formula & symmetry & system & theory & remark & result \\
\hline
GaAl4P2As3 & I-4m2, No. 119 & -1.5% uniaxial strain along [110] & r2SCAN & - & theoretical smallest direct gap 1.867 eV \\
Nb3TeBr4Cl3 & P3m1, No. 156 & - & r2SCAN+rVV10 & - & field gradient Vzz (Cl) -4.96 ×10²¹ V/m²; field gradient's asymmetry (Cl) 0.21; quadrupole coupling size (Cl) 9.80 MHz; highest NQR line (Cl) 4.93 MHz \\
tetragonal CaO2(001) deposited on tetragonal WO3(001) & - & - & r2SCAN+rVV10 & - & work of separation 0.348 J/m²; shortest distance across 2.51 Å; interface dipole -1.07 eV \\
Ba2CuCl6 & P21/c, No. 14 & - & r2SCAN+rVV10 & - & volume 27.2 Å³ per atom \\
RbTaTeO6 & Imma & - & r2SCAN & - & magnetic moment 0.00 μB per atom \\
Ca6Se3O2 & C2/m, No. 12 & +1% biaxial strain in the (001) plane, other dimensions held & PET-MAD-S 1.6 (machine-learned potential) & without LO-TO splitting & highest zone-center phonon 298 cm⁻¹ \\
InGa2NAs2 & Cm, No. 8 & - & HSE06 & doubtful: it includes the strain energy of another functional's geometry & formation energy -0.21 eV per atom \\
L12 YAl3(111) surface & - & - & r2SCAN & - & work function 4.11 eV \\